Simulation summary

r²SCAN+rVV10 predicts that monoclinic barium gallium telluride Ba₂GaTe₄ in P2₁/m (remark: metallic, and in good metals electrons carry most of the heat) has a bulk modulus divided by modulus of rigidity of 1.92, a longitudinal elastic wave velocity (vl) of 3.00 km s⁻¹, a transverse sound velocity of 1.66 km s⁻¹, an average speed of sound of 1.85 km s⁻¹, a θD of 166 K and a theoretical minimum κL of 0.32 W/(m·K).
r²SCAN+rVV10 gives monoclinic yttrium platinum gold selenide Y₄PtAuSe₂ in P2/m (remark: metallic, and in good metals electrons carry most of the heat) a bulk modulus divided by modulus of rigidity of 2.26, a longitudinal elastic wave velocity (vl) of 4.10 km s⁻¹, a transverse sound velocity of 2.17 km s⁻¹, an average speed of sound of 2.42 km s⁻¹, a θD of 248 K and a theoretical minimum κL of 0.56 W/(m·K).
r²SCAN+rVV10 gives tetragonal ordered Cd₀.₅Zn₀.₅Se in I4̄2d a bulk modulus divided by modulus of rigidity of 2.90, a longitudinal elastic wave velocity (vl) of 4.00 km s⁻¹, a transverse sound velocity of 1.94 km s⁻¹, an average speed of sound of 2.18 km s⁻¹, a θD of 222 K and a theoretical minimum κL of 0.51 W/(m·K).
r2SCAN gives PbB4O7 in Pmn21 a bulk modulus divided by modulus of rigidity of 1.24, a longitudinal elastic wave velocity (vl) of 7.51 km s⁻¹, a transverse sound velocity of 4.68 km s⁻¹, an average speed of sound of 5.16 km s⁻¹, a θD of 750 K and a theoretical minimum κL of 2.2 W/(m·K).